Computed values

Ba3Sb2Se7 (space group C2/c) | r²SCAN+rVV10 shifted to the HSE06 gap | refractive index at 589 nm for light polarized along b 3.03 | refractive index for 589 nm light polarised at an angle of 36° to the a-axis 3.06 | RI at 589 nm (16° from the c axis) 3.52
Co1 Fe1 P2 Sr1 (space group I-4m2) | r²SCAN | shear modulus 65.5 GPa | E-modulus 162 GPa | Poisson's ratio ν 0.24 | ρ 5.38 g/cm3 | bulk modulus 98.3 GPa | universal elastic anisotropy index 0.84
O8 Sn1 V3 (space group P1), at T = 600 K | r²SCAN+U | phonon thermal conductivity 5.0 W m⁻¹ K⁻¹ | isotopically pure κ$_{ph}$ 5.0 W m⁻¹ K⁻¹ | lattice thermal conductivity of a polycrystal with 100 nm grains 3.9 W m⁻¹ K⁻¹ | thermal diffusivity due to phonons 1.4 mm²/s | volumetric heat capacity at constant volume 3.67 MJ/(m³ K) | mode-heat-capacity-weighted average anharmonic linewidth as a percentage of frequency 3.0
Cd1 O5 Se2 (space group C2/c) | HSE06 | calculated electronic band gap 4.6 eV
Ir1 La1 O5 Y1 (space group Pnma) | r²SCAN (remark: the magnetic order is undecided) | net spin moment 0.0 μB per atom
F11 Mn6 O1 (space group C2), at T = 300 K | r²SCAN+U | intragranular κ$_{lat}$ along the a axis (grain size 100 nm) 3.0 W m⁻¹ K⁻¹ | single-grain lattice thermal conductivity κ$_{l}$ (b axis, 100 nm grain) 3.0 W m⁻¹ K⁻¹ | phonon thermal conductivity in the c direction inside one 100 nm grain 2.6 W m⁻¹ K⁻¹
As2 O1 S2 (space group P4/nmm) | rVV10 | mean atomic volume 18 Å3/atom
La1 Sn1 (space group Cmcm) | r²SCAN | colour parameter L* 72 | redness (a*) 2 | colour coordinate b* 0.00 | CIE 1976 a,b chroma 2
BaSrSiO4 (space group P3) | r²SCAN | ρ 4.80 g/cm3 | energy relative to competing phases 66 meV atom⁻¹ | energy of cohesion 6.07 eV per atom
orthorhombic KO(111)/trigonal CaMg$_{2}$Sb$_{2}$(0001) | r²SCAN+rVV10 | ideal work of separation (W$_{sep}$) 1.01 J m⁻² | minimum interfacial distance 2.07 Å | dipole potential step across the interface -3.57 eV
Cs3 H5 Zn1 (space group I4/mcm), Ba substitutional on Cs, 8h site at (0.18, 0.68, 0), in equilibrium with the host's decomposition products | r²SCAN with HSE06 band edges (remark: further charges may be stable) | energy of defect formation with the Fermi level at the gap centre 0.03 eV
Fe1 Ru4 Ti3 (space group P4/mmm) | r²SCAN | ω$_{p}$ 4.36 eV | RMS Fermi velocity 5.71 ×10⁵ m/s | product of electrical resistivity ρ and carrier mean free path λ 16.2 ×10⁻¹⁶ Ω m² | lowest plasma frequency ω$_{p}$ 4.04 eV | ω$_{p}$,max 4.51 eV | ρ$_{0λ}$ along the best axis 15.5 ×10⁻¹⁶ Ω m²
Cd1 Mg1 O4 Pt1 (space group Imma) | r²SCAN + spin-orbit coupling | spin-orbit-induced spin splitting in the valence band 0.00 meV | linear-in-k valence-band spin-splitting parameter 0.00 eV Å | conduction band spin-splitting energy 0.00 meV | spin-splitting parameter α of the conduction band 0.00 eV Å
Mn2 Ti1 (space group P6$_{3}$/mmc), double counting: fixed, bands: pbesol, kelvin: 600 | PBEsol+DMFT at 600 K with a fixed double counting | spectral weight on magnetic ions normalised to the total at the poorer edge of the DMFT energy gap, assigned 0 if there is no gap or a broad band sets it 0.00 %
Mg6 Pt1 Zn5 (space group P2/m) | r²SCAN | unscreened Drude plasma frequency ħω_p 6.59 eV | minimum unscreened ħω_p over polarizations 5.70 eV | first (lowest) plasmon energy 12.35 eV | Q$_{LSP}$ (−ε′/ε″) at 633 nm 1.9 | fraction of incident sunlight absorbed by an opaque specimen 16 % | T$_{vis}$ of a 10 nm film 21 %
Pd5 Pt3 (space group I-4m2) | r²SCAN | density of states at the Fermi level with spin-orbit coupling 1.70 per eV per atom
Ca1 In5 Rh1 (space group P4/mmm) | r²SCAN | colour parameter L* 85 | redness (a*) -1 | colour coordinate b* 3 | CIE 1976 a,b chroma 3
hexagonal BN, vacancy–Mg defect pair (Va$_{\mathrm{B}}$–Mg$_{\mathrm{B}}$) | PBE0 (remark: Mg_B–v_B(-4) may not be converged; Mg_B–v_B can rearrange into a lower defect; v_B(-3) may not be converged; v_B can rearrange into a lower defect) | binding energy of the complex ((Mg$_{\mathrm{B}}$-Va$_{\mathrm{B}}$)[4-] formed from Mg$_{\mathrm{B}}$[-] + Va$_{\mathrm{B}}$[3-], positive means attraction) 0.24 eV
Cu1 Ga3 Zr2 (space group Cm) | r²SCAN (remark: metallic, and in good metals electrons carry most of the heat) | Pugh ratio (K/G) 1.69 | compressional wave velocity 5.53 km s⁻¹ | transverse sound velocity 3.18 km s⁻¹ | mean sound velocity v$_{m}$ 3.53 km s⁻¹ | θ$_{Debye}$ 410 K | minimum phonon thermal conductivity 1.0 W m⁻¹ K⁻¹
Au7 Sb1 Sr2 (space group P-4m2) | r²SCAN | ratio of absorption cross-section to particle volume for a small sphere suspended in water at wavelengths of 400 to 700 nm 26 μm²/μm³ | ratio of absorption cross-section to particle volume for a small sphere suspended in water at wavelengths of 700 to 1350 nm 5.8 μm²/μm³
Be1 O5 Zr2 (space group P2$_{1}$/c) | r²SCAN | net spin moment 0.0 μB per atom
Cu4 K1 P3 (space group R-3m) | r²SCAN | mean atomic volume 17 Å3/atom
4H-SiC (space group P63mc), F on C's site next to P on C's site | r²SCAN (remark: F_C–P_C(+4) may not be converged) | E(d = 4.35 Å) − E(nearest pair) for q = +4 (lowest found) -0.21 eV | E(d = 4.36 Å) − E(nearest pair) for q = +4 (lowest found) -0.24 eV
amorphous Ti84Zr16 oxide | r²SCAN+rVV10 (remark: a learned potential made the glass) | harmonic lattice specific heat C$_{V}$ at 500 K 0.758 J/g·K | harmonic lattice specific heat C$_{V}$ at 600 K 0.787 J/g·K
Ga1 In6 (space group P2$_{1}$/c) | r²SCAN, for the best-conducting or the mean polarisation | lowest plasmon energy for the most conductive or the average polarisation 11.40 eV
Sb2 Sn1 Zn1 (space group I-42d) | G0W0 from HSE06 with spin-orbit coupling | signed inversion gap at the G0W0 level (negative when bands are inverted) 0.39 eV | class margin from G₀W₀ quasiparticle energies 0.39 eV | lasting inversion energy from one-shot GW 0.39 eV
Lu1 Te3 (space group Cmcm), electrons as charge carriers | r²SCAN + spin-orbit coupling (remark: The undoped crystal's own electrons and holes change the coefficient by 10 μV/K or more up to 10²¹ per cm³ at 300 K, up to 10²¹ at 600 K and up to 10²¹ at 900 K, and the second set's often at heavier doping and lower temperature too. Those values hang on the overlap, and on giving electrons and holes the same relaxation time. r2SCAN can close a real gap) | thermoelectric power at 600 K and a carrier density of 1e+18 cm⁻³ -7 μV K⁻¹ | thermoelectric power at 600 K and a carrier density of 1e+19 cm⁻³ -7 μV K⁻¹ | thermoelectric power at 600 K and a carrier density of 1e+20 cm⁻³ -7 μV K⁻¹
MnFe3CoNi (space group P4mm), (110) surface, 5.2 Å film | HSE06 (remark: doubtful) | WF 4.6 eV
Fe3CoMn2 (space group C2/m), -0.8% biaxial strain in the (001) plane | HSEsol | calculated electronic band gap 0.0 eV
Cu1 Fe1 La2 Mg4 (space group Amm2) | r²SCAN | ω$_{p}$ 2.71 eV | RMS Fermi velocity 3.42 ×10⁵ m/s | product of electrical resistivity ρ and carrier mean free path λ 25.2 ×10⁻¹⁶ Ω m² | lowest plasma frequency ω$_{p}$ 2.11 eV | ω$_{p}$,max 3.36 eV | ρ$_{0λ}$ along the best axis 18.3 ×10⁻¹⁶ Ω m²
C4 Hf1 Nb3 (space group Cmmm) | r²SCAN | ρλ along the worst axis 10.3 ×10⁻¹⁶ Ω m²
C$_{14}$H$_{12}$CdN$_{8}$S$_{2}$ (space group P-1) | r²SCAN+rVV10 | elastic modulus c$_{44}$ 11.2 GPa | elastic modulus c$_{55}$ 8.3 GPa | elastic modulus c$_{66}$ 7.1 GPa | elastic modulus c$_{14}$ -3.0 GPa | elastic modulus c$_{15}$ 4.2 GPa | elastic modulus c$_{16}$ -1.6 GPa